DFT results

We ran r2SCAN meta-GGA on rhombohedral Ag1 F6 Os1 (space group R-3) and found that its separation of the two highest valence bands in the VBM spin channel is 0.05 eV.
We ran HSE06 hybrid DFT on Ba3GeS4 (space group P4/mmm) (on the lattice of Ba3SnS4) and found that its computed lowest direct band-gap energy E_dir is 1.964 eV.
We ran DD-RSH-CAM on Bi substituting for Zn in rhombohedral indium gallium zinc oxide (space group R3m) (remark: further charges may be stable) and found that its (3+/2+) defect level above the top of the valence band is 1.70 eV, its (3+/2+) defect level below the bottom of the conduction band is 2.77 eV, its (2+/+) defect level above the top of the valence band is 2.16 eV, its (2+/+) defect level below the bottom of the conduction band is 2.30 eV, its (+/0) defect level above the top of the valence band is 4.44 eV and its donor ionization energy (+/0) is 0.03 eV.
When monoclinic Al14 Mg3 O24 (space group Cm) is calculated with r2SCAN meta-GGA, the energy above the convex hull is 21 meV per atom, the cohesive energy (E_coh) is 6.27 eV atom⁻¹ and the density is 3.61 g/cm³.
We ran r2SCAN meta-GGA on tetragonal Hg1 Na4 Tl3 (space group P-4m2) and found that its resistivity × MFP, worst axis is 46.8 ×10⁻¹⁶ Ω m².
We ran r2SCAN meta-GGA on PbFCl-type terbium oxychloride (remark: 4f levels left out) and found that its energy above the convex hull is 0.0 meV per atom and its density is 6.86 g/cm³.
When orthorhombic Hf1 S5 Tb2 (space group Pnma) is calculated with r2SCAN meta-GGA, the Tb 5d electron count per atom (filled states) is 1.8, the Hf 5d electron count per atom (filled states) is 2.6, the S 3p electron count per atom (filled states) is 4.7 and the sulfur 3p band centre (filled states only, valence band top at zero) is -2.59 eV.
When orthorhombic Cd1 S1 Te4 Zn4 (space group Imm2) is calculated with HSE06+SOC, the intrinsic Seebeck coefficient along the a axis at 900 K is -273 uV/K, the Seebeck tensor component S_bb at 900 K without doping is -974 uV/K and the thermopower S (undoped, c direction, 900 K) is -679 uV/K.
When cubic Cr4 Mn1 Se8 Zn1 (space group F-43m) is calculated with r2SCAN meta-GGA, the electron band mass is 0.70 mₑ.
We ran r²SCAN+rVV10 on monoclinic Ga1 Ge1 N1 Sr2 (space group P21/m) and found that its lattice contribution to the thermal conductivity along a at 300 K (Boltzmann transport, r2SCAN functional) is 3.69 W/m·K, its lattice contribution to the thermal conductivity along b at 300 K (Boltzmann transport, r2SCAN meta-GGA) is 5.98 W/m·K, its lattice contribution to the c-axis thermal conductivity at 300 K from Boltzmann transport theory at the r2SCAN level is 2.65 W/m·K, its phonon mean free path at 50% cumulative lattice thermal conductivity at 300 K (BTE, r2SCAN) is 31.1 nm, its Tr(κ_L)/3 of the isotopically pure material at 300 K (BTE, r2SCAN functional) is 4.28 W/m·K and its four-phonon scattering fraction for heat-carrying modes at 300 K from the Boltzmann transport equation with r2SCAN is 7.1 %.
When tetragonal O6 Pt1 Ta1 Zn1 (space group P42nm) is calculated with r2SCAN meta-GGA, the mean Bader atomic volume of zinc is 8.6 Å^3, the mean Bader atomic volume of platinum is 11.7 Å^3, the mean Bader atomic volume of tantalum is 9.1 Å^3 and the mean Bader atomic volume of oxygen is 11.9 Å^3.
We ran r2SCAN meta-GGA on monoclinic Ca3 Ge4 Zn2 (space group C2/m) and found that its unscreened Drude plasma frequency ħω_p is 2.86 eV, its minimum unscreened plasma energy over polarizations is 1.92 eV, its lowest plasmon excitation energy is 14.10 eV, its solar absorptance α_s (opaque) is 53 %, its daylight transmittance of a 10 nm film is 22 % and its energy width ΔE of the hyperbolic window is 0.00 eV.
We ran r²SCAN+rVV10 and r²SCAN on monoclinic Ag1 In1 Mg1 Se3 (space group Cm) and found that its stiffness coefficient c44 is 16.8 GPa, its stiffness coefficient c55 is 14.4 GPa, its stiffness coefficient c66 is 9.0 GPa, its stiffness coefficient c15 is -2.2 GPa, its stiffness coefficient c25 is -4.8 GPa and its stiffness coefficient c35 is 6.1 GPa.
We ran r2SCAN meta-GGA on orthorhombic Ba3 Bi2 O1 Sr1 (space group Immm) and found that its directionally averaged hole effective mass (harmonic mean) is 0.238 mₑ and its frequency of the highest optical mode at Γ in the computed cell is 246.3 cm^-1.
We ran r2SCAN meta-GGA on monoclinic B2 Be2 Ca1 F1 Na1 O6 (space group Cc) and found that its stiffness coefficient c44 is 37.2 GPa, its stiffness coefficient c55 is 34.5 GPa, its stiffness coefficient c66 is 86.3 GPa, its stiffness coefficient c15 is -1.5 GPa, its stiffness coefficient c25 is 8.4 GPa and its stiffness coefficient c35 is -0.1 GPa.
When MoAlGe (space group P3212) is calculated with r2SCAN meta-GGA, the absolute value of the nuclear quadrupole coupling constant of aluminum is 8.34 MHz, the highest Al NQR frequency is 2.47 MHz, the EFG V_zz (Ge) is -5.61 ×10²¹ V/m², the EFG asymmetry parameter η at the Ge site is 0.04, the absolute value of the nuclear quadrupole coupling constant of germanium is 26.6 MHz and the highest Ge NQR frequency is 4.43 MHz.
When Ca5YTe6 (space group C2/m) is calculated with r²SCAN+rVV10, the E_form is -1.9 eV atom⁻¹.
When tetragonal Ag4 Se4 Ti1 (space group I-42m) is calculated with HSE06 hybrid DFT, the computed E_g^dir is 2.35 eV and the computed band gap with SOC is 1.94 eV.
When hexagonal Ga2 Mg1 P2 (space group P63/mmc) is calculated with r2SCAN meta-GGA, the interband contribution to ε_2 at 3 eV is 11 and the interband contribution to ε_2 at 5 eV is 15.
When amorphous Co68Ga20Zr12 is calculated with r2SCAN meta-GGA (remark: a learned potential made the glass; this method failed its lab check), the lattice thermal conductivity κ_L at 300 K is 0.83 W/m·K.
We ran r2SCAN meta-GGA on tetragonal Co2 Ga1 Mg2 (space group P4/mbm) and found that its largest local spin moment inside an integration sphere is 1.41 Bohr magnetons and its total energy of the lowest non-AM ordering minus that of the lowest AM ordering is -109 meV per magnetic atom.
When Sr2Bi2O5 (space group P21/c) (at 300 K) is calculated with r2SCAN meta-GGA, the frequency ω at which the normalized cumulative κ_L of 100 nm grains reaches 50% is 46 cm^-1 and the frequency ω at which the normalized cumulative κ_L of 100 nm grains reaches 90% is 267 cm^-1.
We ran r2SCAN meta-GGA on monoclinic Ca3 Hf1 N6 Zr2 (space group C2/m) and found that its electron effective mass along a direction 2° from [10−1] is 0.32 mₑ and its effective mass of electrons in the plane perpendicular to that direction is 0.31 mₑ.
When Ta vacancy in Sr2InTaO6 (space group C2/m) is calculated with HSE06 hybrid DFT, the (3-/5-) defect level above the top of the valence band is 2.33 eV and the (3-/5-) defect level below the bottom of the conduction band is 3.39 eV.